LiCo(CO3)(PO4) (P2_1, no. 4) by r2SCAN+U → field gradient Vzz (Li) 0.154 ×10²¹ V/m², field gradient's asymmetry (Li) 0.64, quadrupole coupling size (Li) 0.149 MHz, highest NQR line (Li) 0.079 MHz, field gradient Vzz (Co) -15.2 ×10²¹ V/m², field gradient's asymmetry (Co) 0.27
SrB2S4 (I4/m, no. 87) by DFT-r2SCAN → field gradient Vzz (Sr) 10.7 ×10²¹ V/m², field gradient's asymmetry (Sr) 0.00, quadrupole coupling size (Sr) 79.1 MHz, highest NQR line (Sr) 13.2 MHz, field gradient Vzz (B) -0.022 ×10²¹ V/m², field gradient's asymmetry (B) 0.00